First-principles data

Crystal; Symmetry; Method; Remark; Result
K2FeGeO4; I-4; r²SCAN+U; -; "largest local moment 3.36 Bohr magnetons; volume magnetization μ_0M 0.00 T; energetic preference for ferromagnetism over the lowest-lying alternative ordering -1 meV per magnetic atom"
rubidium sodium ruthenium bromide Rb₂NaRuBr₆; C2/m, no. 12; r²SCAN+rVV10; the magnetic order is undecided; "largest local moment 0.79 Bohr magnetons; volume magnetization μ_0M 0.00 T; energetic preference for ferromagnetism over the lowest-lying alternative ordering 0.0 meV per magnetic atom"
L12 Mn3Sb; Pm-3m; r²SCAN; -; "largest local moment 4.01 Bohr magnetons; volume magnetization μ_0M 0.57 T; modulus of the electron spin polarization P(E_F) 49 %; energetic preference for ferromagnetism over the lowest-lying alternative ordering -119 meV per magnetic atom"
Ni₂Ge₃O₈; C2/m, no. 12; r²SCAN+U; -; "largest local moment 1.68 Bohr magnetons; volume magnetization μ_0M 0.00 T; energetic preference for ferromagnetism over the lowest-lying alternative ordering -2 meV per magnetic atom"
thorium cobalt silicide ThCoSi; I4₁md, no. 109; r²SCAN; -; "largest local moment 0.78 Bohr magnetons; volume magnetization μ_0M 0.15 T; modulus of the electron spin polarization P(E_F) 1 %; energetic preference for ferromagnetism over the lowest-lying alternative ordering 10.1 meV per magnetic atom"
Ti₄GaSn intermetallic; P-6m2, no. 187; r²SCAN; -; "largest local moment 0.39 Bohr magnetons; volume magnetization μ_0M 0.10 T; modulus of the electron spin polarization P(E_F) 37 %"
YMn2Al2; I4/mmm; r²SCAN; -; "largest local moment 3.74 Bohr magnetons; volume magnetization μ_0M 0.00 T; modulus of the electron spin polarization P(E_F) 0.00 %; energetic preference for ferromagnetism over the lowest-lying alternative ordering -150 meV per magnetic atom"
copper iron fluoride Cu₂FeF₆; P-1, no. 2; r²SCAN+U; -; "largest local moment 4.05 Bohr magnetons; volume magnetization μ_0M 0.09 T; modulus of the electron spin polarization P(E_F) 100 %"